r2SCAN run on O66.67Sn33.33 glass, Ge replacing Sn (Ge_Sn), mean over sites, Fermi level at the valence band's top, against Ge and grey Sn (remark: the same calculation in HSE06 failed its lab check; a learned potential made the glass) finished: ΔE_f (charge state +1) = -0.07 eV, ΔE_f (charge state 0) = 0.09 eV
RPA+ on HSE06's orbitals run on aluminum oxide (Al2O3), neutral O vacancy defect (Vac_O) (on the site with bonds of Al 1.80, Al 1.94, Al 2.00, Al 2.00 Å), θ-phase, net charge 0 (remark: this method missed its lab check) finished: formation energy with respect to 1/2 O2 in the gas phase = 7.38 eV